ScMgTl in P63/mmc | DFT (r2SCAN) | cell volume V 133.6 Å³ | number of atoms in the cell 6
Ti2TaSn in No. 131 | DFT-PBE | cell volume 146.7 Å³ | number of atoms in the cell 8 | volume per atom 18.34 Å³
SnGeSi14 in P-42m | GFN1-xTB (tight binding) | cell volume V 361.7 Å³ | number of atoms in the cell 16
Au3Ag2In2Bi3 in C2/m | DFT-PBEsol | cell volume (20 atoms) 473.2 Å³ | volume per atom 23.66 Å³